According to vdW-DF-cx, Mg4SSe3 (Amm2, #38) (+2.4% biaxial strain in the (001) plane) has a reciprocal of the direction-averaged inverse hole effective mass of 0.594 m0. According to optB86b-vdW, Al3BP3As (Pmm2, #25) (remark: doubtful) has a reciprocal of the direction-averaged inverse hole effective mass of 0.471 m0. According to LDA, Ga2B2AsPSb2 (C2) (remark: doubtful: the gap is so narrow that the bands may be inverted) has a reciprocal of the direction-averaged inverse hole effective mass of 0.215 m0. According to GAM, Cd6Se2TeS3 (P1) has a reciprocal of the direction-averaged inverse hole effective mass of 0.267 m0. At the GGA-PBEsol level, CsInS2 (R-3m, #166) (remark: doubtful) shows a reciprocal of the direction-averaged inverse hole effective mass of 0.690 m0. According to AK13, Ba3ZrTi2O9 (Amm2) (remark: doubtful) has a reciprocal of the direction-averaged inverse hole effective mass of 1.692 m0. According to r²SCAN+D3(BJ), Cd2Zn3Se5 (I-4m2, #119) (+1.2% biaxial strain in the (001) plane) has a reciprocal of the direction-averaged inverse hole effective mass of 0.295 m0, an E_strained − E_unstrained of 1.356 meV/atom and a mean in-plane stress (negative in compression) of 0.724 GPa. At the TASK level, Ca2AuP (R3m, #160) shows a reciprocal of the direction-averaged inverse hole effective mass of 1.171 m0. According to vdW-DF3-opt1, YNbO4 (F-43m, #216) (remark: doubtful) has a reciprocal of the direction-averaged inverse hole effective mass of 2.217 m0. At the r²SCAN+rVV10 level, CeNI (P4/nmm, #129) shows a reciprocal of the direction-averaged inverse hole effective mass of 0.635 m0. According to HSE, BaAlGaPo4 (I222) has a reciprocal of the direction-averaged inverse hole effective mass of 0.221 m0 and an E_mix (ref. BaAl2Po4 and BaGa2Po4, both I422) of 1.060 meV/atom. According to rVV10, ZrMo2Se8 (P-3m1, #164) (remark: doubtful: the gap is so narrow that the bands may be inverted) has a reciprocal of the direction-averaged inverse hole effective mass of 0.462 m0. According to LDA+SOC, Na2SrSnS4 (I-42m, #121) has a reciprocal of the direction-averaged inverse hole effective mass of 0.926 m0. At the WC level, InAl4P3Sb2 (R3m, #160) shows a reciprocal of the direction-averaged inverse hole effective mass of 0.227 m0. According to GGA-PBEsol, Na2InH5 (P4/mmm, #123) has a reciprocal of the direction-averaged inverse hole effective mass of 0.683 m0. According to rVV10, C5H8NO3PS (P21/c, #14) (remark: doubtful) has a reciprocal of the direction-averaged inverse hole effective mass of 5.112 m0. According to GGA-PBEsol, In3P2As (Imm2) (remark: doubtful: the gap is so narrow that the bands may be inverted) has a reciprocal of the direction-averaged inverse hole effective mass of 0.057 m0. According to HISS, Cu2Sc2S3Te (C2) has a reciprocal of the direction-averaged inverse hole effective mass of 0.336 m0. According to r²SCAN, Rb2K2AgAuAs2 (Pm) (remark: doubtful) has a reciprocal of the direction-averaged inverse hole effective mass of 3.517 m0. At the r²SCAN+D3(BJ) level, YLu2TaO7 (Cmcm, #63) shows a reciprocal of the direction-averaged inverse hole effective mass of 1.627 m0. At the r²SCAN+rVV10 level, Cu2TeI6 (R-3, #148) (remark: doubtful) shows a reciprocal of the direction-averaged inverse hole effective mass of 0.621 m0. According to MGGAC, MgAg2SnS4 (P-42m, #111) has a reciprocal of the direction-averaged inverse hole effective mass of 0.635 m0. According to LDA, BaSrTe2 (R3m, #160) has a reciprocal of the direction-averaged inverse hole effective mass of 0.348 m0. According to r²SCAN+D3(BJ), Sr2CaHf3O9 (Pm, #6) (remark: doubtful) has a reciprocal of the direction-averaged inverse hole effective mass of 1.023 m0.